Pd4SbP (Cmc21) was studied in DFT (r2SCAN), where its DOS at the Fermi level equals 0.31 per eV per atom.

Within r2SCAN+rVV10, AgIn5Te8 (F-43m) is found to have a DOS at the Fermi level of 0.043 per eV per atom.

Within DFT (r2SCAN), Zr3NiIr2ZnIn2 (Amm2) is found to have a DOS at the Fermi level of 0.63 per eV per atom.

Sr2LaAg3 (Cmmm) was studied in DFT (r2SCAN), where its DOS at the Fermi level equals 0.74 per eV per atom.

Within DFT (r2SCAN), Y3Hf3Rh9Si2 (P-62m) is found to have a DOS at the Fermi level of 0.25 per eV per atom.

YBiPdSe3 (Cmcm) was studied in r2SCAN+rVV10, where its DOS at the Fermi level equals 0.041 per eV per atom.

La8PdGe2 (C2/m) was studied in DFT (r2SCAN), where its DOS at the Fermi level equals 0.95 per eV per atom.

Within DFT (r2SCAN), La2Pt3AgAs4 (P-4m2) is found to have a DOS at the Fermi level of 0.27 per eV per atom.

Within DFT (r2SCAN), Sr2Pd5Au5 (Pmmm) is found to have a DOS at the Fermi level of 0.32 per eV per atom.

Within DFT (r2SCAN), IrZn2 (I4/mmm) is found to have a DOS at the Fermi level of 0.23 per eV per atom.

YPtCuSi2 (P4/nmm) was studied in DFT (r2SCAN), where its DOS at the Fermi level equals 0.29 per eV per atom.

Within DFT (r2SCAN), Sc4PdAg2Ga (R-3m) is found to have a DOS at the Fermi level of 0.74 per eV per atom.